Computed values

## TiZr8 [P6/mmm]
DFT (PBEsol) results
cell volume V (Z = 1): 193.5 Å³
volume per atom: 21.50 Å³